* orthorhombic B<sub>4</sub>Nb<sub>2</sub>Ta (space group Immm): r2SCAN L* 76, a* value 1, CIE b* 2, CIELAB chroma C* 2